Simulation summary

tetragonal ordered Sr₀.₀₅Ca₀.₉₅ in P4/mmm | r²SCAN | elastic constant (C11): 22.0 GPa | elastic constant (C12): 15.2 GPa | elastic constant (C13): 15.1 GPa | elastic constant (C33): 22.4 GPa | elastic constant (C44): 16.4 GPa | elastic constant (C66): 16.4 GPa
orthorhombic KBrO₄ in Pnma | r2SCAN+SOC | valence spin splitting: 0.00 meV | valence spin splitting coefficient α: 0.00 eV Å | conduction spin splitting: 0.00 meV | conduction spin splitting coefficient α: 0.00 eV Å
tetragonal Ni₂PtSn in P4/mmm | r²SCAN | shear modulus: 83.9 GPa | Young's modulus: 221 GPa | Poisson ratio: 0.31 | density: 12.9 g/cm³ | hydrostatic bulk modulus: 198 GPa | universal anisotropy index: 0.23
orthorhombic CaRh₂O₄ in Pnma, hole carriers | HSE06+SOC (remark: The holes are so heavy that they may hop rather than move in bands, which the calculation assumes) | highest power factor over relaxation time (300 K): 9.6 ×10¹⁰ W/(m K² s) | highest power factor over relaxation time (600 K): 13 ×10¹⁰ W/(m K² s) | highest power factor over relaxation time (900 K): 12 ×10¹⁰ W/(m K² s)
tetragonal CPO₂NF₂ in I4̄ | r2SCAN+rVV10 shifted to the HSE06 gap | refractive index at long wavelengths: 1.53 | electronic permittivity: 2.33 | refractive index at 589 nm: 1.54 | birefringence at long wavelengths: 0.183 | birefringence at 589 nm: 0.193 | Abbe number: 60
rhombohedral La₈PTe₄S₃ in R3̄m | r2SCAN+rVV10 | interband ε2 (3 eV): 4.9 | interband ε2 (5 eV): 7.7
tetragonal ScCu₂Ge₂ in P4/nmm | r²SCAN | field gradient Vzz (Sc): 2.16 ×10²¹ V/m² | field gradient's asymmetry (Sc): 0.00 | quadrupole coupling size (Sc): 11.5 MHz | highest NQR line (Sc): 2.46 MHz
orthorhombic ordered Ba₁.₅Sr₂.₅CaZn in Imm2 | MS-B86bl (remark: doubtful: it includes the strain energy of another functional's geometry) | energy of formation: -0.03 eV per atom